crystal; method; H2O binding energy [kJ/mol]; density [g/cm3]
TON-SiO2 (1 –CF2– linkers); r²SCAN-D4; 37.3; 2.01